{"formula": "AgCd2GaS4", "sg": "I-42m", "case": "substitutional fluorine impurity at the sulfur site (F_S)", "xc": "HSE", "(1+/0) charge transition level above the VBM [eV]": 2.07, "(1+/0) charge transition level below the CBM [eV]": 0.03, "(0/1-) charge transition level above the VBM [eV]": 2.09, "(0/1-) charge transition level below the CBM [eV]": 0.01}
{"formula": "t-selenium", "case": "substitutional chlorine dopant (Cl_Se)", "xc": "HSE", "(1+/0) charge transition level above the VBM [eV]": 0.52, "(1+/0) charge transition level below the CBM [eV]": 1.05, "(0/1-) charge transition level above the VBM [eV]": 0.95, "(0/1-) charge transition level below the CBM [eV]": 0.62}
{"formula": "sanmartinite (zinc tungstate)", "case": "substitutional nitrogen impurity at the oxygen site (N_O), 4g site at (0.24, 0.12, 0.6)", "xc": "r2SCAN with HSE06 band edges", "remark": "further charges may be stable", "(3+/2+) charge transition level above the VBM [eV]": 1.11, "(3+/2+) charge transition level below the CBM [eV]": 3.28}
{"formula": "monoclinic zirconium dioxide", "case": "defect pair of a substitutional silicon impurity at the zirconium site and a substitutional magnesium impurity at the zirconium site (Si_Zr–Mg_Zr)", "xc": "HSE", "remark": "the host may rearrange around Mg_Zr–Si_Zr(0)", "(0/2-) charge transition level above the VBM [eV]": 1.58, "(0/2-) charge transition level below the CBM [eV]": 3.62}
{"formula": "wittichenite BiCu3S3", "case": "copper vacancy (V_Cu), 4a site at (0.13, 0.36, 0.91)", "xc": "r2SCAN with HSE06 band edges", "(0/1-) charge transition level above the VBM [eV]": 0.07, "(0/1-) charge transition level below the CBM [eV]": 1.64}
{"formula": "La2MgGeO6", "sg": "R-3", "case": "Zr on La's site", "xc": "HSE", "(2-/3-) charge transition level above the VBM [eV]": 5.87, "(2-/3-) charge transition level below the CBM [eV]": 0.12}
{"formula": "olivine-type Mg2SnS4", "case": "tin interstitial (Sn_i)", "xc": "HSE", "remark": "further charges may be stable", "(4+/3+) charge transition level above the VBM [eV]": 0.64, "(4+/3+) charge transition level below the CBM [eV]": 2.60, "(3+/2+) charge transition level above the VBM [eV]": 0.70, "(3+/2+) charge transition level below the CBM [eV]": 2.54, "(2+/0) charge transition level above the VBM [eV]": 2.01, "(2+/0) charge transition level below the CBM [eV]": 1.24}
{"formula": "SiSeS", "sg": "C2/m", "case": "substitutional manganese impurity at the silicon site (Mn_Si)", "xc": "HSE", "(0/1-) charge transition level above the VBM [eV]": 1.12, "(0/1-) charge transition level below the CBM [eV]": 2.02, "(1-/2-) charge transition level above the VBM [eV]": 2.39, "(1-/2-) charge transition level below the CBM [eV]": 0.75}